Task: estimate the r²SCAN result for V$_7$Mo$_3$Cr$_2$ (I4/mmm) (remark: metallic, and in good metals electrons carry most of the heat).
Answer: ratio of bulk modulus to shear modulus 2.78, speed of sound (longitudinal) 5.59 km/s, transverse wave speed c$_T$ 2.76 km/s, Debye sound velocity v$_D$ 3.10 km/s, Debye temperature T$_D$ 386 K and minimal lattice thermal conductivity (k$_{min}$) 1.1 W/(m K)

Task: estimate the r2SCAN+U result for CoPO$_4$ (Pnma).
Answer: ratio of bulk modulus to shear modulus 1.14, speed of sound (longitudinal) 6.03 km/s, transverse wave speed c$_T$ 3.84 km/s, Debye sound velocity v$_D$ 4.22 km/s, Debye temperature T$_D$ 562 K and minimal lattice thermal conductivity (k$_{min}$) 1.5 W/(m K)

Q: What does r²SCAN give for Bi2O2(SO4) (C2/c)?
A: The ratio of bulk modulus to shear modulus is 2.28, the speed of sound (longitudinal) is 4.37 km/s, the transverse wave speed c$_T$ is 2.30 km/s, the Debye sound velocity v$_D$ is 2.57 km/s, the Debye temperature T$_D$ is 324 K and the minimal lattice thermal conductivity (k$_{min}$) is 0.90 W/(m K).

Q: What does r2SCAN+U+rVV10 give for Tl2VBr2Cl4 (C2/m)?
A: The ratio of bulk modulus to shear modulus is 3.69, the speed of sound (longitudinal) is 2.40 km/s, the transverse wave speed c$_T$ is 1.07 km/s, the Debye sound velocity v$_D$ is 1.21 km/s, the Debye temperature T$_D$ is 121 K and the minimal lattice thermal conductivity (k$_{min}$) is 0.28 W/(m K).